Simulation summary

monoclinic Cl6 Mg1 Tc1 [C2/m] by r²SCAN+rVV10 shifted to the HSE06 gap => calculated absorption onset relative to the band gap 0.49 eV, E_onset (direct absorption, α = 10/μm) 3.12 eV, absorption coefficient at 589 nm from direct transitions 0.00 per μm, ideal solar cell efficiency for a 0.5 μm thick absorber with direct absorption only 5.5 %
monoclinic Ba1 Na1 O3 Tl1 [C2/c] by r²SCAN shifted to the HSE06 gap => calculated absorption onset relative to the band gap 0.32 eV, E_onset (direct absorption, α = 10/μm) 3.51 eV, absorption coefficient at 589 nm from direct transitions 0.00 per μm, ideal solar cell efficiency for a 0.5 μm thick absorber with direct absorption only 7.8 %
monoclinic Ce1 Pb1 S4 Tl2 [P2/m] by r²SCAN+rVV10 shifted to the HSE06 gap => calculated absorption onset relative to the band gap 0.43 eV, E_onset (direct absorption, α = 10/μm) 2.59 eV, absorption coefficient at 589 nm from direct transitions 9.8 per μm, ideal solar cell efficiency for a 0.5 μm thick absorber with direct absorption only 19.8 %
triclinic Ce1 O5 Ti2 [P-1] by r²SCAN+U shifted to the HSE06 gap => calculated absorption onset relative to the band gap 0.02 eV, absorption coefficient at 589 nm from direct transitions 4.4 per μm, ideal solar cell efficiency for a 0.5 μm thick absorber with direct absorption only 27.5 %
orthorhombic Al1 La3 Se6 [Cmc2_1] by r²SCAN+rVV10 shifted to the HSE06 gap => calculated absorption onset relative to the band gap 0.24 eV, E_onset (direct absorption, α = 10/μm) 3.43 eV, absorption coefficient at 589 nm from direct transitions 0.00 per μm, ideal solar cell efficiency for a 0.5 μm thick absorber with direct absorption only 6.5 %
tetragonal Cl3 Cs1 I1 [I4/mmm] by r²SCAN+rVV10 shifted to the HSE06 gap => calculated absorption onset relative to the band gap 0.00 eV, E_onset (direct absorption, α = 10/μm) 2.37 eV, absorption coefficient at 589 nm from direct transitions 0.00 per μm, ideal solar cell efficiency for a 0.5 μm thick absorber with direct absorption only 15.0 %
orthorhombic Bi2 Cu1 Sc1 Se5 [Cmc2_1] by r²SCAN shifted to the HSE06 gap+SOC => calculated absorption onset relative to the band gap 0.17 eV, E_onset (direct absorption, α = 10/μm) 1.78 eV, absorption coefficient at 589 nm from direct transitions 23 per μm, ideal solar cell efficiency for a 0.5 μm thick absorber with direct absorption only 27.0 %
orthorhombic Cr1 Sb1 Te3 [Pnma] by r²SCAN+rVV10 shifted to the HSE06 gap => calculated absorption onset relative to the band gap 0.28 eV, E_onset (direct absorption, α = 10/μm) 1.46 eV, absorption coefficient at 589 nm from direct transitions 48 per μm, ideal solar cell efficiency for a 0.5 μm thick absorber with direct absorption only 23.8 %
monoclinic C18H14N2O [C2/c] by r²SCAN+rVV10 shifted to the HSE06 gap => calculated absorption onset relative to the band gap 0.03 eV, E_onset (direct absorption, α = 10/μm) 2.77 eV, absorption coefficient at 589 nm from direct transitions 0.00 per μm, ideal solar cell efficiency for a 0.5 μm thick absorber with direct absorption only 9.2 %
monoclinic Nb1 O9 Te3 [Cc] by r²SCAN shifted to the HSE06 gap => calculated absorption onset relative to the band gap 0.01 eV, E_onset (direct absorption, α = 10/μm) 1.72 eV, absorption coefficient at 589 nm from direct transitions 0.00 per μm, ideal solar cell efficiency for a 0.5 μm thick absorber with direct absorption only 22.9 %
monoclinic Mg1 Nb2 Rh3 Sb3 [Cc] by r²SCAN shifted to the HSE06 gap => calculated absorption onset relative to the band gap 0.39 eV, E_onset (direct absorption, α = 10/μm) 2.10 eV, absorption coefficient at 589 nm from direct transitions 10 per μm, ideal solar cell efficiency for a 0.5 μm thick absorber with direct absorption only 22.3 %
monoclinic Ag2 Ce1 Na2 S4 [C2/m] by r²SCAN shifted to the HSE06 gap => calculated absorption onset relative to the band gap 0.36 eV, E_onset (direct absorption, α = 10/μm) 2.42 eV, absorption coefficient at 589 nm from direct transitions 1.0 per μm, ideal solar cell efficiency for a 0.5 μm thick absorber with direct absorption only 17.6 %
Cs2SnAsH [P21/m] by r²SCAN+rVV10 shifted to the HSE06 gap => calculated absorption onset relative to the band gap 0.37 eV, E_onset (direct absorption, α = 10/μm) 2.39 eV, absorption coefficient at 589 nm from direct transitions 2.5 per μm, ideal solar cell efficiency for a 0.5 μm thick absorber with direct absorption only 25.2 %
monoclinic Pu1 Rb3 Te6 Y2 [C2/m] by r²SCAN+rVV10 shifted to the HSE06 gap => calculated absorption onset relative to the band gap 0.36 eV, E_onset (direct absorption, α = 10/μm) 3.25 eV, absorption coefficient at 589 nm from direct transitions 0.00 per μm, ideal solar cell efficiency for a 0.5 μm thick absorber with direct absorption only 10.3 %
monoclinic K3 Pb2 Se6 U1 [C2/m] by r²SCAN+rVV10 shifted to the HSE06 gap => calculated absorption onset relative to the band gap 0.22 eV, E_onset (direct absorption, α = 10/μm) 2.62 eV, absorption coefficient at 589 nm from direct transitions 1.3 per μm, ideal solar cell efficiency for a 0.5 μm thick absorber with direct absorption only 18.4 %
triclinic Cr1 K2 N4 W1 [P1] by r²SCAN shifted to the HSE06 gap => calculated absorption onset relative to the band gap 0.31 eV, E_onset (direct absorption, α = 10/μm) 2.23 eV, absorption coefficient at 589 nm from direct transitions 6.1 per μm, ideal solar cell efficiency for a 0.5 μm thick absorber with direct absorption only 20.0 %
monoclinic Ag1 Mn1 O8 P2 [C2/m] by r²SCAN+U shifted to the HSE06 gap => calculated absorption onset relative to the band gap 0.37 eV, E_onset (direct absorption, α = 10/μm) 2.36 eV, absorption coefficient at 589 nm from direct transitions 0.81 per μm, ideal solar cell efficiency for a 0.5 μm thick absorber with direct absorption only 18.2 %
TlIn5Br6 [C2/m] by r²SCAN+rVV10 shifted to the HSE06 gap => calculated absorption onset relative to the band gap 0.02 eV, E_onset (direct absorption, α = 10/μm) 2.74 eV, absorption coefficient at 589 nm from direct transitions 4.6 per μm, ideal solar cell efficiency for a 0.5 μm thick absorber with direct absorption only 27.3 %
monoclinic C6H10Cl2N4 [P2_1/c] by r²SCAN+rVV10 shifted to the HSE06 gap => calculated absorption onset relative to the band gap 0.24 eV, E_onset (direct absorption, α = 10/μm) 2.56 eV, absorption coefficient at 589 nm from direct transitions 1.1 per μm, ideal solar cell efficiency for a 0.5 μm thick absorber with direct absorption only 18.7 %
orthorhombic Al5 Sb3 Se3 [Pmm2] by r²SCAN+rVV10 shifted to the HSE06 gap => calculated absorption onset relative to the band gap 0.87 eV, E_onset (direct absorption, α = 10/μm) 3.28 eV, absorption coefficient at 589 nm from direct transitions 0.26 per μm, ideal solar cell efficiency for a 0.5 μm thick absorber with direct absorption only 11.6 %
monoclinic Br6 H1 Mo1 Tl1 [C2] by r²SCAN+U+rVV10 shifted to the HSE06 gap => calculated absorption onset relative to the band gap 0.05 eV, E_onset (direct absorption, α = 10/μm) 1.73 eV, ideal solar cell efficiency for a 0.5 μm thick absorber with direct absorption only 22.8 %
monoclinic Si1 Sn1 Te3 [C2/m] by r²SCAN+rVV10 shifted to the HSE06 gap => calculated absorption onset relative to the band gap 0.39 eV, E_onset (direct absorption, α = 10/μm) 1.09 eV, ideal solar cell efficiency for a 0.5 μm thick absorber with direct absorption only 3.0 %
monoclinic As4 Ba3 Si2 [C2/c] by r²SCAN+rVV10 shifted to the HSE06 gap => calculated absorption onset relative to the band gap 0.30 eV, E_onset (direct absorption, α = 10/μm) 2.06 eV, absorption coefficient at 589 nm from direct transitions 11 per μm, ideal solar cell efficiency for a 0.5 μm thick absorber with direct absorption only 23.4 %
monoclinic Pr1 Rb3 Sm2 Te6 [C2/m] by r²SCAN+rVV10 shifted to the HSE06 gap (remark: 4f levels left out) => calculated absorption onset relative to the band gap 0.77 eV, E_onset (direct absorption, α = 10/μm) 2.80 eV, absorption coefficient at 589 nm from direct transitions 0.00 per μm, ideal solar cell efficiency for a 0.5 μm thick absorber with direct absorption only 6.3 %